First-principles data

Task: estimate the PBE result for 3R-CuRhO2.
Answer: volume of the unit cell (hexagonal axes, Z = 3) 144.5 Å³

Q: What does MACE-MPA-0 (machine-learned potential) give for GaAlNAs (space group P3m1)?
A: The volume of the unit cell is 66.60 Å³, the number of formula units Z is 1 and the volume per atom is 16.65 Å³.

Q: What does SevenNet-l3i5 (machine-learned potential) give for ordered Mo0.5W0.5 (space group Cmmm)?
A: The volume of the unit cell (4 atoms) is 64.34 Å³ and the volume per atom is 16.08 Å³.

Task: estimate the r2SCAN-L result for A15 Nb3Te.
Answer: volume of the unit cell 147.2 Å³ and number of formula units Z 2

Q: What does r2SCAN give for AuInSb2 (gold indium antimonide) (space group P4mm)?
A: The volume of the unit cell is 97.16 Å³ and the number of atoms in the cell is 4.

Task: estimate the r2SCAN result for Mg31TiIrV15O72 (space group P3).
Answer: volume of the unit cell (Z = 1) 1195 Å³

Task: estimate the vdW-DF-C09 result for ZrHfSe4 (space group P2/m).
Answer: volume of the unit cell 146.8 Å³, number of formula units Z 1 and volume per atom 24.46 Å³

Task: estimate the r2SCAN+D4 result for AgBiSCl2 (space group Cmcm).
Answer: volume of the unit cell (Z = 4) 477.6 Å³ and volume per atom 23.88 Å³

Q: What does r2SCAN give for Pb2CuTeO6 (space group I4/m)?
A: The volume of the unit cell is 259.1 Å³, the number of atoms in the cell is 20 and the volume per atom is 12.95 Å³.

Q: What does r2SCAN give for ZrNb2Si2 (zirconium niobium silicide) (space group P4/mbm)?
A: The volume of the unit cell is 166.7 Å³ and the number of atoms in the cell is 10.

Q: What does PBEsol give for the Pr-Fe-Ni compound PrFeNi4 (space group P-6m2)?
A: The volume of the unit cell (6 atoms) is 79.33 Å³ and the volume per atom is 13.22 Å³.

Task: estimate the PBEsol result for CsCl-type YMg.
Answer: volume of the unit cell (Z = 1) 52.97 Å³

Q: What does r2SCAN give for Cs2PtC2 (space group P-3m1)?
A: The volume of the unit cell (Z = 1) is 146.8 Å³.

Task: estimate the PBEsol result for H4PbNCl3 (space group R3).
Answer: volume of the unit cell (hexagonal axes) 509.8 Å³ and number of atoms in the cell 27

Task: estimate the HSE06 result for In3Al2P2Sb3 (space group R3m).
Answer: volume of the unit cell (hexagonal axes) 863.1 Å³ and number of formula units Z 3

Task: estimate the LDA result for AlInO3 (space group R3c).
Answer: volume of the unit cell (hexagonal axes, 30 atoms) 298.9 Å³

Task: estimate the r2SCAN result for murchisite (Cr5S6) (space group P-31c).
Answer: volume of the unit cell (Z = 2) 365.6 Å³

Task: estimate the r2SCAN result for Na3VO4 (sodium vanadium oxide) (space group P-421c).
Answer: volume of the unit cell (Z = 2) 205.6 Å³ and volume per atom 12.85 Å³

Q: What does PET-MAD-S 1.6 (machine-learned potential) give for SrPb2F6 (space group Immm)?
A: The volume of the unit cell is 305.7 Å³ and the number of formula units Z is 2.

Q: What does r2SCAN-L give for MgCu3O4 (magnesium copper oxide) (space group Pm-3m)?
A: The volume of the unit cell (8 atoms) is 74.54 Å³ and the volume per atom is 9.318 Å³.

Task: estimate the PBEsol result for ScZrGe (space group P4/nmm).
Answer: volume of the unit cell (Z = 2) 120.9 Å³

Task: estimate the WC result for InBPAs (space group R3m).
Answer: volume of the unit cell (hexagonal axes) 217.4 Å³, number of formula units Z 3 and volume per atom 18.12 Å³

Task: estimate the PBEsol+D3 result for alpha-Na2CO3.
Answer: volume of the unit cell 143.3 Å³ and number of formula units Z 2

Task: estimate the PBE+U result for InMn3Al2O9 (indium manganese aluminum oxide) (space group Cmc21).
Answer: volume of the unit cell (60 atoms) 645.6 Å³